First-principles data

When Ti2Cr3Si [P63/mmc] is calculated with DFT-r2SCAN, the L* value is 83, the redness (a*) is -2, the CIE 1976 b* coordinate is 4 and the colour coordinate C* (CIELAB) is 5.

We ran DFT-PBEsol on CoPdPt6Si2Ge2 [P1] (2:2 superlattice) and found that its mass density is 14.72 g/cm³, its ⟨dNN⟩ is 2.402 Å, its lattice parameter a is 6.067 Å, its lattice parameter b is 7.454 Å, its lattice parameter c is 7.670 Å and its mean interatomic distance between germanium and its 7 nearest neighbouring atoms is 2.523 Å.